{"compound": "triclinic C11H19ClN2Pd", "space_group": "P-1", "method": "r2SCAN+rVV10", "average Bader charge of N [e]": -1.17, "average Bader charge of H [e]": 0.05, "average Bader charge of Pd [e]": 0.57, "average Bader charge of C [e]": 0.12, "average Bader charge of Cl [e]": -0.62}
{"compound": "monoclinic Cs3FeO3", "space_group": "P2_1/c", "method": "r2SCAN+U", "average Bader charge of Cs [e]": 0.80, "average Bader charge of Fe [e]": 1.68, "average Bader charge of O [e]": -1.36}
{"compound": "YSc2Se4", "space_group": "P2/m", "method": "r²SCAN", "average Bader charge of Y [e]": 1.87, "average Bader charge of Sc [e]": 1.74, "average Bader charge of Se [e]": -1.34}
{"compound": "trigonal InCrSnCl6", "space_group": "P312", "method": "r2SCAN+U+rVV10", "average Bader charge of In [e]": 0.87, "average Bader charge of Cr [e]": 1.65, "average Bader charge of Sn [e]": 1.36, "average Bader charge of Cl [e]": -0.65}
{"compound": "monoclinic NH4HS2O7", "space_group": "P2_1/c", "method": "r2SCAN+rVV10", "average Bader charge of N [e]": -1.15, "average Bader charge of H [e]": 0.54, "average Bader charge of S [e]": 3.96, "average Bader charge of O [e]": -1.36}
{"compound": "tetragonal Zr4SiAs", "space_group": "P4/mcc", "method": "r²SCAN", "average Bader charge of Zr [e]": 0.80, "average Bader charge of Si [e]": -1.71, "average Bader charge of As [e]": -1.49}
{"compound": "LiAuAl", "space_group": "P63/mmc", "method": "r²SCAN", "average Bader charge of Li [e]": 0.86, "average Bader charge of Au [e]": -2.44, "average Bader charge of Al [e]": 1.59}
{"compound": "rhombohedral Hf3Fe8Al", "space_group": "R3m", "method": "r²SCAN", "average Bader charge of Hf [e]": 1.35, "average Bader charge of Fe [e]": -0.60, "average Bader charge of Al [e]": 0.72}
{"compound": "orthorhombic La7Co2Bi3", "space_group": "Cmmm", "method": "r2SCAN+rVV10", "average Bader charge of La [e]": 1.08, "average Bader charge of Co [e]": -1.33, "average Bader charge of Bi [e]": -1.64}
{"compound": "orthorhombic La2PdAu3", "space_group": "Pmm2", "method": "r²SCAN", "average Bader charge of La [e]": 1.66, "average Bader charge of Pd [e]": -0.75, "average Bader charge of Au [e]": -0.85}
{"compound": "triclinic C12H12BiBr3N2", "space_group": "P-1", "method": "r2SCAN+rVV10", "average Bader charge of N [e]": -1.37, "average Bader charge of H [e]": 0.07, "average Bader charge of C [e]": 0.17, "average Bader charge of Bi [e]": 1.60, "average Bader charge of Br [e]": -0.59}
{"compound": "monoclinic LiIn2CrBr6", "space_group": "P2_1/c", "method": "r2SCAN+U+rVV10", "average Bader charge of Li [e]": 0.91, "average Bader charge of In [e]": 0.77, "average Bader charge of Cr [e]": 1.51, "average Bader charge of Br [e]": -0.66}
{"compound": "cubic CsRb2MnH6", "space_group": "Fm-3m", "method": "r²SCAN", "average Bader charge of Cs [e]": 0.74, "average Bader charge of Rb [e]": 0.80, "average Bader charge of Mn [e]": 1.02, "average Bader charge of H [e]": -0.56}
{"compound": "orthorhombic Hf4NbRh3", "space_group": "Pmmm", "method": "r²SCAN", "average Bader charge of Hf [e]": 1.34, "average Bader charge of Nb [e]": -0.45, "average Bader charge of Rh [e]": -1.64}
{"compound": "tetragonal ZrTi5Zn4", "space_group": "P4/mmm", "method": "r²SCAN", "average Bader charge of Ti [e]": 0.87, "average Bader charge of Zn [e]": -1.11}
{"compound": "tetragonal RbBa4P3O", "space_group": "I4/mcm", "method": "r2SCAN+rVV10", "average Bader charge of Rb [e]": 0.68, "average Bader charge of Ba [e]": 1.32, "average Bader charge of P [e]": -1.51, "average Bader charge of O [e]": -1.43}
{"compound": "Y3NiZn2", "space_group": "Pnma", "method": "r²SCAN", "average Bader charge of Y [e]": 1.43, "average Bader charge of Ni [e]": -1.44, "average Bader charge of Zn [e]": -1.43}
{"compound": "monoclinic Sc4Zr2Ga3N3", "space_group": "C2/c", "method": "r²SCAN", "average Bader charge of Sc [e]": 1.60, "average Bader charge of Zr [e]": 1.61, "average Bader charge of Ga [e]": -1.22, "average Bader charge of N [e]": -1.99}
{"compound": "triclinic K2MnInCl6", "space_group": "P-1", "method": "r2SCAN+U+rVV10", "average Bader charge of K [e]": 0.88, "average Bader charge of Mn [e]": 1.44, "average Bader charge of In [e]": 1.27, "average Bader charge of Cl [e]": -0.74}
{"compound": "orthorhombic Ba2Sb2S5", "space_group": "Ima2", "method": "r2SCAN+rVV10", "average Bader charge of Ba [e]": 1.52, "average Bader charge of Sb [e]": 1.18, "average Bader charge of S [e]": -1.08}
{"compound": "tetragonal Ca2Ni4SnAs3", "space_group": "P-4m2", "method": "r²SCAN", "average Bader charge of Ca [e]": 1.41, "average Bader charge of Ni [e]": -0.22, "average Bader charge of Sn [e]": 0.22, "average Bader charge of As [e]": -0.71}
{"compound": "monoclinic Y4PI5", "space_group": "C2/m", "method": "r2SCAN+rVV10", "average Bader charge of Y [e]": 1.62, "average Bader charge of P [e]": -2.50, "average Bader charge of I [e]": -0.79}
{"compound": "orthorhombic CsPmCdSe3", "space_group": "Cmcm", "method": "r2SCAN+rVV10", "average Bader charge of Cs [e]": 0.81, "average Bader charge of Pm [e]": 1.88, "average Bader charge of Cd [e]": 0.65, "average Bader charge of Se [e]": -1.11}
{"compound": "trigonal Rb3Zn2NiF9", "space_group": "P-3m1", "method": "r2SCAN+U", "average Bader charge of Rb [e]": 0.90, "average Bader charge of Zn [e]": 1.52, "average Bader charge of Ni [e]": 1.49, "average Bader charge of F [e]": -0.80}
{"compound": "Ca3Ni7Al2", "space_group": "R-3m", "method": "r²SCAN", "average Bader charge of Ca [e]": 1.29, "average Bader charge of Ni [e]": -1.00, "average Bader charge of Al [e]": 1.58}
{"compound": "tetragonal CaPd7Te2", "space_group": "I4/mmm", "method": "r²SCAN", "average Bader charge of Ca [e]": 1.35, "average Bader charge of Pd [e]": -0.28, "average Bader charge of Te [e]": 0.30}
{"compound": "Mg2Au3Zn2", "space_group": "Cmmm", "method": "r²SCAN", "average Bader charge of Mg [e]": 1.62, "average Bader charge of Au [e]": -1.30, "average Bader charge of Zn [e]": 0.32}
{"compound": "tetragonal Yb5Au3", "space_group": "I4/mcm", "method": "r²SCAN", "average Bader charge of Yb [e]": 1.16, "average Bader charge of Au [e]": -1.94}
{"compound": "tetragonal Ti2MoNi9", "space_group": "P4/mmm", "method": "r²SCAN", "average Bader charge of Ti [e]": 1.46, "average Bader charge of Mo [e]": 0.69, "average Bader charge of Ni [e]": -0.40}
{"compound": "Y2IrPd", "space_group": "P4/mmm", "method": "r²SCAN", "average Bader charge of Y [e]": 1.67, "average Bader charge of Ir [e]": -1.94, "average Bader charge of Pd [e]": -1.40}
{"compound": "FrMoF4", "space_group": "P4/mbm", "method": "r2SCAN+U", "average Bader charge of Fr [e]": 0.95, "average Bader charge of Mo [e]": 2.19, "average Bader charge of F [e]": -0.78}
{"compound": "hexagonal CaMnAl9", "space_group": "P6_3/mmc", "method": "r²SCAN", "average Bader charge of Ca [e]": 1.39, "average Bader charge of Mn [e]": -4.18, "average Bader charge of Al [e]": 0.31}